Calculations on GaZn₂MgLa₄ (R3̄m) with r2SCAN meta-GGA yield an energy above the convex hull of 33 meV atom⁻¹, a cohesive energy of 3.25 eV/atom, a Fermi-level density of states of 1.09 per eV per atom, a band value of the electronic specific heat coefficient of 20.48 mJ/(mol K²) and a mass density of 5.84 g/cm3.
Calculations on PtCo₂(110) (I4/mmm) (3.7 Å slab) with PBEsol+DMFT yield a Sommerfeld coefficient of 130.56 mJ/(mol K²).
Calculations on GaZnCuNi (F4̄3m) with r2SCAN meta-GGA yield an energy above the convex hull of 55 meV atom⁻¹, a cohesive energy of 3.43 eV/atom, a Fermi-level density of states of 0.32 per eV per atom, a band value of the electronic specific heat coefficient of 3.04 mJ/(mol K²) and a mass density of 8.76 g/cm3.
With r2SCAN meta-GGA, we obtain for AuMgY (P6̄2m) an energy above the convex hull of 0.0 meV atom⁻¹, a cohesive energy of 3.82 eV/atom, a Fermi-level density of states of 0.70 per eV per atom, a band value of the electronic specific heat coefficient of 4.95 mJ/(mol K²), a mass density of 7.58 g/cm3 and a formation enthalpy with spin-orbit coupling of -0.770 eV/atom.
With PET-MAD, harmonic, at constant volume, on a structure that the potential relaxed and DFT didn't, we obtain for RuBi₂O₇ (Cmcm) a lattice specific heat Cv at 298 K (harmonic phonons, ML potential) of 198 J/(mol K).
With a learned potential, harmonic, at constant volume, without any electrons' part, on a structure that the potential relaxed and DFT didn't, we obtain for copper titanate (CuTiO₃) (C2/m) a lattice specific heat Cv at 298 K (harmonic phonons, ML potential) of 93.5 J/(mol K).
With PBEsol+DMFT, we obtain for Mo2TiSe6 (P-31m) (on the lattice of Zr2TiSe6) a Sommerfeld coefficient of 41.247 mJ/(mol K²).
Calculations on Ni₃CoCr (Cm) with PBEsol+DMFT yield a Sommerfeld coefficient of 36.340 mJ/(mol K²).